1. HfZrTi$_2$Cr$_2$Ru$_2$ (P$\bar{4}$m2): DFT (r2SCAN) (remark: doubtful; another spin order may be lower) net magnetic moment 3.51 μB per formula unit
2. La2CoVS6 (P4/mmm): DFT (PBE) (remark: doubtful; another spin order may be lower) net moment 1.58 μB/formula unit
3. NaCa2Pt2 (Immm): DFT (r2SCAN) M$_{tot}$ per f.u. 0.00 Bohr magnetons
4. RbKO4 (No. 12): DFT (r2SCAN) total magnetic moment per formula unit 2.00 μB
5. Cr$_2$Ti$_2$HfZrN$_6$ (C2): DFT (PBE) (remark: another spin order may be lower) net magnetic moment 4.24 μB per formula unit
6. Sr$_5$Cr$_2$V$_3$O$_{14}$ (P1): DFT (r2SCAN) (remark: another spin order may be lower) net moment 9.00 μB/formula unit
7. ErCuGe (P63mc): DFT (PBEsol) (remark: other calculations of this phase find no net moment) total magnetic moment per formula unit 2.69 μB
8. V$_3$CrGa$_2$N$_2$ (P3m1): DFT (r2SCAN) magnetic moment 0.00 μB/formula unit
9. PdNi (R-3m): hybrid DFT (HSE06) magnetic moment 1.19 μB per formula unit
10. La3ZnAlSeS6 (P63): r²SCAN+rVV10 magnetic moment per formula unit 0.00 μB
11. Na3MoN3 (Cc): hybrid DFT (HSE06) net magnetic moment 0.00 μB per formula unit
12. Ca4PbO5 (C2/m): hybrid DFT (HSE06) total magnetic moment per formula unit 0.00 μB
13. NdCuCoP2 (I-4m2): hybrid DFT (HSE06) (remark: another spin order may be lower) magnetic moment 3.02 μB per formula unit
14. Pu$_4$Sb$_3$P (Pm$\bar{3}$m): DFT (r2SCAN) (remark: another spin order may be lower) total magnetic moment 20.00 μB per formula unit
15. HfZr (P$\bar{6}$m2): DFT (r2SCAN) net magnetic moment 0.00 μB per formula unit
16. Sr$_7$Bi$_3$O$_2$ (I4/mmm): DFT (r2SCAN) net moment per formula unit 0.00 μB
17. ZnMn$_3$Te$_4$ (P4/nmm): r²SCAN+rVV10 total magnetic moment per formula unit 0.00 μB
18. Ru$_2$Co$_2$PtNi (P4/mmm): DFT (r2SCAN) (remark: another spin order may be lower) magnetic moment per formula unit 6.30 μB
19. Na2IrNi (R3m): HSEsol (remark: another spin order may be lower) total spin moment per formula unit 1.30 μB
20. CuIr2O5 (P21): DFT (r2SCAN) net magnetic moment 1.00 μB per formula unit
21. Cs$_2$CaMn$_2$Te$_4$ (C2/m): DFT (PBEsol) magnetic moment 0.00 μB per formula unit
22. Ti$_4$GaSi (P4/mcc): DFT (r2SCAN) magnetic moment 0.00 μB per formula unit
23. NaCa$_3$N (P6$_3$/mmc): r²SCAN+rVV10 M$_{tot}$ per f.u. 0.00 Bohr magnetons
24. Mo$_3$O$_6$(BO$_3$)$_2$ (P31m): DFT (r2SCAN) magnetic moment per formula unit 0.00 μB